Simulation summary

Formula, Space group, Theory, Unit cell volume [Å³], Number of atoms in the cell
Ga6AlN7, C2/m, SevenNet-0 (machine-learned potential), 266.7, 28